With r²SCAN, we obtain for the (021) surface of Fe2NiB (Pnma) an electron work function of 4.65 eV. Calculations on a sheet of TiMoSe4 (C2/m) (1 layer) with HSE06+D3(BJ) yield an electron work function of 5.89 eV. Calculations on the (10-11) surface of ScMoN2 (P63/mmc) with r²SCAN yield an electron work function of 2.36 eV. Calculations on the (010) surface of CuSi2P3 (Imm2) (outermost layer SiP, subsurface CuP) with r²SCAN yield an electron work function of 5.13 eV. Calculations on the (101) surface of TcPdAl2 (P4/mmm) with r²SCAN yield an electron work function of 4.44 eV. With r²SCAN, we obtain for the (111) surface of Ti5In4Al (P4/mmm) an electron work function of 3.99 eV. With r²SCAN, we obtain for the (001) surface of UPtGa5 (P4/mmm) (ending in 2 Ga over Pt) an electron work function of 3.76 eV. As measured, ZnO (wurtzite, P63mc) has a work function of 4.5 eV (nominal, varies with doping and surface). With r²SCAN, we obtain for the (110) surface of rock-salt ZnO (Fm-3m) (4.5 Å film) an electron work function of 4.91 eV.